Simulation summary

a-ZrO2 covered by crystalline Ni, interfacial oxygen 4.5 nm⁻²
functional: r²SCAN with HSE06 band edges
remark: a learned potential made the glass; doubtful
hole barrier: 2.583 eV

cubic VW2Mo (Fm-3m, #225)
functional: DFT (r2SCAN)
interband ε2 (0.5 eV): 47
interband ε2 (0.75 eV): 33
interband ε2 (1 eV): 38
interband ε2 (1.25 eV): 39
interband ε2 (1.5 eV): 34
interband ε2 (2 eV): 25

monoclinic Ca2CuGa (P2_1/m, #11)
functional: DFT (r2SCAN)
unscreened plasma energy of free electrons: 3.79 eV
least unscreened plasma energy over polarisations: 2.08 eV
lowest plasmon: 11.11 eV
plasmonic quality −ε1/ε2 at 633 nm: 0.85
sunlight absorbed by an opaque piece: 33 %
daylight through a 10 nm film: 44 %

monoclinic ordered In0.625Al0.375P (Cm, #8), neutral vacant indium site (site 3 of 5), 32-atom cell
functional: B1WC
remark: doubtful: the moment doesn't fit the electron count, so bands are partly filled on this k-mesh
calculated widest gap near the Fermi level: 1.047 eV
calculated gap between filled and empty levels: 0.000 eV
net spin moment of the cell: 1.498 μB
largest spin moment on one atom: 0.327 μB

tetragonal CaMgTl2Al (I-4m2, #119)
functional: optPBE-vdW
energy of formation: -0.12 eV/atom

tetragonal Ca2RhGaN (P4/mmm, #123)
functional: hybrid DFT (HSE06)
calculated band gap: 0.00 eV

tetragonal La2Mn3CuGe4 (P-4m2, #115)
functional: DFT (r2SCAN)
elastic constant (C11): 166 GPa
elastic constant (C12): 37.7 GPa
elastic constant (C13): 55.0 GPa
elastic constant (C33): 129 GPa
elastic constant (C44): 61.7 GPa
elastic constant (C66): 53.3 GPa

rhombohedral BaAg2PbCl6 (R3, #146)
functional: r²SCAN+rVV10
energy above hull: 70 meV/atom
cohesive energy: 3.50 eV/atom
density: 4.64 g/cm³
formation energy with spin-orbit coupling: -1.514 eV/atom